{"compound": "MgZr3Zn4", "space_group": "I4/mmm", "method": "r²SCAN", "net moment [μB/formula unit]": 0.00}
{"compound": "TiCo2Ga", "space_group": "I4/mmm", "method": "r2SCAN+rVV10", "remark": "other calculations of this phase find no net moment", "net moment [μB/formula unit]": 1.02}